We ran r2SCAN+rVV10 on beta-GaS in P63/mmc and found that its layer exfoliation energy is 15.4 meV/Å^2. We ran r2SCAN+rVV10 on Hf2ZrS6 in C2/m and found that its layer exfoliation energy is 16.1 meV/Å^2, its layer exfoliation energy (ΔE_exf) is 62 meV/atom and its exfoliation energy relative to a lower-energy bulk stacking is 17.9 meV/Å^2. We ran r2SCAN+rVV10 on trigonal Ge2Sb2Te5 (GST-225) in P-3m1 and found that its layer exfoliation energy is 18.8 meV/Å^2, its layer exfoliation energy (ΔE_exf) is 32 meV/atom and its monolayer ionization energy is 5.11 eV. When monoclinic KSn2Br6 in C2/m is calculated with r2SCAN+rVV10, the layer exfoliation energy is 18.0 meV/Å^2, the layer exfoliation energy (ΔE_exf) is 73 meV/atom, the single-layer electronic density of states at the Fermi energy is 0.12 per eV per atom, the monolayer WF is 5.60 eV and the geometric thickness of one layer (without vdW radii) is 6.22 Å. When triclinic PdIBr4 in P-1 is calculated with r2SCAN+rVV10, the layer exfoliation energy is 10.6 meV/Å^2, the layer exfoliation energy (ΔE_exf) is 42 meV/atom, the exfoliation energy relative to a lower-energy bulk stacking is 11.8 meV/Å^2 and the monolayer ionization energy is 6.10 eV. When PtTe in R-3m is calculated with r2SCAN+rVV10, the layer exfoliation energy is 41.3 meV/Å^2 and the exfoliation energy E_exf (dispersion term omitted) is 18.6 meV/Å^2. When tetragonal SrGeF4 in P4/nmm is calculated with r2SCAN+rVV10, the layer exfoliation energy is 19.1 meV/Å^2, the layer exfoliation energy (ΔE_exf) is 27 meV/atom, the monolayer ionization energy is 6.35 eV and the monolayer EA is 1.06 eV. We ran r2SCAN+rVV10 on monoclinic ZnWO4 (zinc tungstate) in C2/c and found that its layer exfoliation energy is 26.6 meV/Å^2, its layer exfoliation energy (ΔE_exf) is 51 meV/atom and its exfoliation energy relative to a lower-energy bulk stacking is 33.2 meV/Å^2.